{"compound": "Pt2Ag3", "space_group": "#6", "method": "r2SCAN", "PDOS(EF) of platinum 5d orbitals per eV per atom of Pt": 0.71, "PDOS(EF) of silver 4d orbitals per eV per atom of Ag": 0.061}
{"compound": "MgMoF8", "space_group": "#13", "method": "HSE06+D3", "average volume per atom [Å³/atom]": 13.5}
{"compound": "Mn3GeC", "space_group": "#221", "system": "(1 0 0) surface plane, MnGe-terminated, with Mn2C beneath", "method": "r2SCAN", "vacuum work function [eV]": 4.04}
{"compound": "Ba2SrZr2O7", "space_group": "I4/mmm", "method": "r2SCAN shifted to the HSE06 gap", "ordinary refractive index at 589 nm": 2.00, "index of refraction along c at a wavelength of 589 nm": 2.04}
{"compound": "lithium hydrogen fluoride", "space_group": "#166", "system": "holes in the valence band", "method": "r2SCAN + SOC", "remark": "The holes are so heavy that they may hop rather than move in bands, which the calculation assumes", "thermopower at 900 K for a doping level of 1e+18 cm⁻³ [μV K⁻¹]": 949, "thermopower at 900 K for a doping level of 1e+19 cm⁻³ [μV K⁻¹]": 751, "thermopower at 900 K for a doping level of 1e+20 cm⁻³ [μV K⁻¹]": 552, "thermopower at 900 K for a doping level of 1e+21 cm⁻³ [μV K⁻¹]": 355}
{"compound": "ZrTi2O6", "space_group": "#136", "method": "r2SCAN", "average volume per atom [Å³/atom]": 11.2}
{"compound": "LaAuSb", "space_group": "#194", "method": "r2SCAN+rVV10", "temperature derivative of thermal pressure in the a direction at room temperature [MPa/K]": 2.9, "thermal pressure coefficient along the b axis at room temperature [MPa/K]": 2.9, "∂Pc/∂T at constant strain at room temperature [MPa/K]": 2.6}
{"compound": "CuGa2AsS2", "space_group": "#119", "system": "gallium-site silicon, in the growth regime where the defect forms most readily", "method": "r2SCAN with HSE06 band edges", "ΔHf (EF = E_VBM + Eg/2) [eV]": 0.47}
{"compound": "C10H9Cl3IO4S4", "space_group": "#2", "method": "r2SCAN+rVV10", "calculated direct gap Eg,dir with spin-orbit coupling included [eV]": 0.78}
{"compound": "MgHf2Ti", "space_group": "#123", "method": "r2SCAN", "absorption cross section per particle volume (C_abs/V) for a small sphere immersed in water, 400 to 700 nm [μm²/μm³]": 14, "absorption cross section per particle volume (C_abs/V) for a small sphere immersed in water, 700 to 1350 nm [μm²/μm³]": 3.3}
{"compound": "TiTaC2", "space_group": "#166", "method": "a learned potential, on slabs that it relaxed and DFT didn't", "average surface energy of the equilibrium crystal shape from slabs relaxed with a machine-learned potential rather than DFT [J m-2]": 2.12, "area fraction of the dominant facet family in the Wulff shape (MLIP-relaxed slabs, no DFT relaxation) [%]": 100, "Wulff shape flatness (MLIP-relaxed slabs, no DFT relaxation)": 1, "elongation of the Wulff construction from slabs optimized with a machine learning interatomic potential but not with DFT": 1, "Wulff shape sphericity (MLIP-relaxed slabs, no DFT relaxation)": 0.81}
{"compound": "CoNi3Se4", "space_group": "#215", "system": "biaxial ε∥ = -1.5%, (110) plane", "method": "PBEsol", "average volume per atom [Å³/atom]": 17.4}
{"compound": "K4SeSO6", "space_group": "#156", "method": "SevenNet-0 (machine-learned potential)", "average volume per atom [Å³/atom]": 19.6}
{"compound": "Cs3Ag2Br6", "space_group": "#139", "method": "r2SCAN+rVV10", "average volume per atom [Å³/atom]": 36.5}
{"compound": "NH4Co(HCO2)Cl2", "space_group": "C2/c", "method": "r2SCAN+U+rVV10 and HSE06", "wavenumber of the highest-lying longitudinal polar phonon [cm-1]": 3421}
{"compound": "Cu8Al", "space_group": "#139", "method": "r2SCAN+SOC", "enthalpy of formation [eV atom⁻¹]": -0.09}
{"compound": "Fm-3m NdSe(100) on Cmcm ZrSi2(010)", "method": "r2SCAN+rVV10", "shortest interatomic distance across the interface [Å]": 2.85, "contact potential across the interface [eV]": -2.67}
{"compound": "Cs3VO(CO3)(O2)2", "space_group": "#8", "method": "r2SCAN", "CBM effective mass [m_0]": 9.70}
{"compound": "VS3", "space_group": "#2", "method": "LDA", "remark": "doubtful: it includes the strain energy of another functional's geometry", "enthalpy of formation [eV atom⁻¹]": -0.84}
{"compound": "MgSc5Se8", "space_group": "#216", "method": "r2SCAN+rVV10", "imaginary dielectric function ε2 (interband only) at 0.5 eV": 2.9, "imaginary dielectric function ε2 (interband only) at 0.75 eV": 2.0, "imaginary dielectric function ε2 (interband only) at 1 eV": 0.26, "imaginary dielectric function ε2 (interband only) at 1.25 eV": 0.77, "imaginary dielectric function ε2 (interband only) at 1.5 eV": 0.37, "imaginary dielectric function ε2 (interband only) at 2 eV": 0.01}
{"compound": "LaYTl2S4", "space_group": "P2/m", "system": "Se substituting for S (next to 2 La, 3 Tl and 1 Y), 1 in 16", "method": "PBEsol0", "calculated largest Eg near the Fermi energy [eV]": 2.748, "calculated highest occupied to lowest unoccupied eigenvalue gap [eV]": 2.748}
{"compound": "monoclinic hafnium(IV) oxide", "system": "complex of oxygen-site carbon and oxygen-site fluorine", "method": "r2SCAN", "remark": "C_O–F_O(+5) may not be converged", "transition level ε(+4/+5) measured from the VBM [eV]": 1.38}
{"compound": "Hg2BeSTe2", "space_group": "#119", "method": "r2SCAN", "Hill-averaged shear modulus GH [GPa]": 19.71, "aggregate Young's modulus Y (VRH) [GPa]": 52.45, "c11 [GPa]": 82.61, "c12 [GPa]": 26.09, "c13 [GPa]": 43.28}
{"compound": "Sr2CoInO5", "space_group": "Cmc21", "system": "at 300 K", "method": "r2SCAN+U", "cubic anharmonicity of the forces at classical thermal amplitudes as a percentage of the harmonic term": 18, "four-phonon scattering as a percentage of all scattering of heat-carrying phonons": 12, "coherence contribution to lattice thermal conductivity in percent": 14}
{"compound": "Ba2Pt4ZnSn3", "space_group": "#115", "method": "r2SCAN", "imaginary dielectric function ε2 (interband only) at 0.5 eV": 77, "imaginary dielectric function ε2 (interband only) at 0.75 eV": 42, "imaginary dielectric function ε2 (interband only) at 1 eV": 30, "imaginary dielectric function ε2 (interband only) at 1.25 eV": 20, "imaginary dielectric function ε2 (interband only) at 1.5 eV": 17, "imaginary dielectric function ε2 (interband only) at 2 eV": 14}
{"compound": "BiGa2Se4", "space_group": "P4/nnc", "method": "r2SCAN + SOC", "Eg (r2SCAN+SOC) [eV]": 1.64}
{"compound": "ZrRh3 (111) on Rb2O (111)", "method": "r2SCAN+rVV10", "remark": "this method failed a lab check: work of separation", "interfacial work of separation [J m-2]": 0.593}
{"compound": "CaMg2Zn2In2", "space_group": "#166", "method": "r2SCAN", "worst-axis ρ0λ [×10⁻¹⁶ Ω m²]": 27.2}
{"compound": "CaCu5-type SrPt5", "method": "r2SCAN", "platinum 5d occupation number per atom": 9.0, "platinum 5d band centre (filled states only, Fermi level at zero) [eV]": -3.15}
{"compound": "CaLa4Mo2O12", "space_group": "#2", "method": "r2SCAN+U", "largest atom-resolved magnetic moment [μB]": 0.51, "spontaneous magnetization [T]": 0.00, "energy of the lowest non-ferromagnetic order relative to the ferromagnetic state [meV per magnetic atom]": -1}
{"compound": "InNb3Te3", "space_group": "#11", "method": "r2SCAN+rVV10", "PDOS(EF) of indium 5s orbitals per eV per atom of In": 0.082, "PDOS(EF) of indium 5p orbitals per eV per atom of In": 0.11, "PDOS(EF) of niobium 4d orbitals per eV per atom of Nb": 0.64, "PDOS(EF) of tellurium 5s orbitals per eV per atom of Te": 0.006, "PDOS(EF) of tellurium 5p orbitals per eV per atom of Te": 0.17}
{"compound": "Ag2GaBO4", "space_group": "#82", "system": "biaxial ε∥ = -0.75%, (001) plane", "method": "HSE06", "minimum optical phonon frequency ω_min at the Γ point (imaginary modes negative) [cm-1]": 74.18}